r2SCAN+rVV10 predicts that Ge3O4F4 (P21/c) has a density of 5.31 g/cm³, an energy above competing phases of 7 meV/atom and a cohesive energy of 4.67 eV/atom.
r2SCAN+rVV10 gives Hg2Cl (I4/mmm) a density of 9.08 g/cm³, a cohesive energy of 1.39 eV/atom and a states at Fermi level of 0.03 per eV per atom.
r2SCAN+rVV10 gives AlPb3F9 (R-3) a density of 7.24 g/cm³ and a cohesive energy of 4.59 eV/atom.
r2SCAN+rVV10 predicts that Ni4MnO5 (I4/m) has a density of 6.65 g/cm³, an energy above competing phases of 32 meV/atom and a cohesive energy of 5.09 eV/atom.
Experiment gives LiF (Fm-3m) a density of 2.64 g/cm³ (single crystal, 295.4 K) and a cohesive energy of 203.6 kcal/mol, or 4.4145 eV per atom (single crystal, atomization enthalpy at 298.15 K). r2SCAN+rVV10 predicts that wurtzite LiF has a density of 2.21 g/cm³, an energy above competing phases of 44 meV/atom and a cohesive energy of 4.41 eV/atom.
r2SCAN predicts that LiCuZr2S4 (P2/m) has a density of 4.62 g/cm³, an energy above competing phases of 108 meV/atom, a cohesive energy of 5.05 eV/atom and a states at Fermi level of 0.33 per eV per atom.
rev-vdW-DF2 gives BiMg2Na2Sb (P4mm) a density of 4.19 g/cm³ and an energy above competing phases of 2 meV/atom.
Experiment gives HCl (β, Fm-3m) a density of 1.47 g/cm³ (107 K). r2SCAN+D4 predicts that HCl (P63/m) has a density of 1.54 g/cm³ and an energy above competing phases of 18 meV/atom.
r2SCAN predicts that Ca3Mg3Pd2Pt (P-62m) has a density of 5.02 g/cm³, an energy above competing phases of 7 meV/atom, a cohesive energy of 3.49 eV/atom and a states at Fermi level of 0.34 per eV per atom.
r2SCAN predicts that stillwellite-type PbBPO5 has a density of 5.73 g/cm³, an energy above competing phases of -7 meV/atom and a cohesive energy of 5.61 eV/atom.
r2SCAN+rVV10 predicts that TlCaI3 (Cmcm) has a density of 5.33 g/cm³, an energy above competing phases of -2 meV/atom and a cohesive energy of 3.19 eV/atom.
r2SCAN gives RbRh2P2 (I4/mmm) a density of 5.57 g/cm³, an energy above competing phases of -107 meV/atom, a cohesive energy of 4.53 eV/atom and a states at Fermi level of 0.27 per eV per atom.
Experimentally, HgSe (F-43m) has a density of 8.25 g/cm³ (sphalerite) and a cohesive energy of 344 kJ/mol (heats of formation). PBE gives zincblende HgSe (F-43m) a density of 7.57 g/cm³, an energy above competing phases of -203 meV/atom, a cohesive energy of 1.61 eV/atom and a states at Fermi level of 0.01 per eV per atom.
r2SCAN gives CoNpB4 (I4/mmm) a density of 9.41 g/cm³, an energy above competing phases of -14 meV/atom, a cohesive energy of 6.16 eV/atom and a states at Fermi level of 0.40 per eV per atom.
r2SCAN predicts that AlBiNa4O6 (C2) has a density of 5.09 g/cm³, an energy above competing phases of 32 meV/atom and a cohesive energy of 4.19 eV/atom.
Measurements on BaGeF6 (R-3m) find a density of 4.56 g/cm³. r2SCAN+rVV10 predicts that BaGeF6 (R-3m) has a density of 4.97 g/cm³, an energy above competing phases of -125 meV/atom and a cohesive energy of 4.87 eV/atom.
r2SCAN predicts that YSnGe (Cmcm) has a density of 6.50 g/cm³, an energy above competing phases of -11 meV/atom, a cohesive energy of 4.43 eV/atom and a states at Fermi level of 0.40 per eV per atom.
r2SCAN gives M'-type TaYbO4 a density of 9.73 g/cm³, an energy above competing phases of -57 meV/atom and a cohesive energy of 6.92 eV/atom.
r2SCAN+U gives CrCoSr2O5 (Pmc21) a density of 5.23 g/cm³.
r2SCAN gives GdBaRbH6 (P-3) a density of 3.98 g/cm³, an energy above competing phases of 154 meV/atom and a cohesive energy of 2.73 eV/atom.
r2SCAN gives LiZrIrSn (F-43m) a density of 9.64 g/cm³, an energy above competing phases of 394 meV/atom, a cohesive energy of 4.87 eV/atom and a states at Fermi level of 0.46 per eV per atom.
In the lab, MoO3 (Pnma) shows a density of 4.696 g/cm³ (299 K). In the lab, MoO3 (orthorhombic, Pnma) shows a cohesive energy of 2136 kJ/mol, or 5.535 eV per atom (atomization energy at 0 K). r2SCAN gives MoO3-II (P21/m) a density of 4.60 g/cm³, an energy above competing phases of 28 meV/atom and a cohesive energy of 5.58 eV/atom.
r2SCAN+rVV10 gives LiSbF6 (R-3) a density of 4.18 g/cm³, an energy above competing phases of -149 meV/atom and a cohesive energy of 3.99 eV/atom.
r2SCAN predicts that CuPtPd2 (Imma) has a density of 13.73 g/cm³, an energy above competing phases of 22 meV/atom, a cohesive energy of 4.52 eV/atom and a states at Fermi level of 0.82 per eV per atom.